DFT results

Within r²SCAN, a chemically disordered alloy of Ni0.767Fe0.233B [Cmcm, #63] is found to have an alloy formation energy relative to the end members of 3.9 meV/atom, an alloy interaction parameter of 0.043 eV per shared site, a net magnetic spin moment μ_spin of 0.17 μ_B/atom, a ρ_calc of 7.22 g/cm3 and a relative volume of mixing ΔV_mix/V_Vegard of -0.3 %.
Within r²SCAN+rVV10, a random alloy of Zr0.952W0.048S2 [P-3m1] is found to have an alloy formation energy relative to the end members of 14.9 meV/atom, an alloy interaction parameter of 0.984 eV per shared site, a net magnetic spin moment μ_spin of 0.03 μ_B/atom, a ρ_calc of 3.91 g/cm3 and a relative volume of mixing ΔV_mix/V_Vegard of 0.1 %.
Within r²SCAN, a chemically disordered alloy of Ba2Y0.25Tm0.75RuO6 [Fm-3m, #225] is found to have an alloy formation energy relative to the end members of 0.2 meV/atom, an alloy interaction parameter of 0.010 eV per shared site, a net spin magnetisation without the 4f-electron contribution of 0.00 μ_B/atom, a ρ_calc of 7.20 g/cm3 and a relative volume of mixing ΔV_mix/V_Vegard of -0.1 %.
A random alloy of Ge0.881Ti0.119O2 [P42/mnm] was studied in r²SCAN, where its alloy formation energy relative to the end members equals 11.9 meV/atom, its alloy interaction parameter equals 0.340 eV per shared site, its ρ_calc equals 5.96 g/cm3 and its relative volume of mixing ΔV_mix/V_Vegard equals 0.1 %.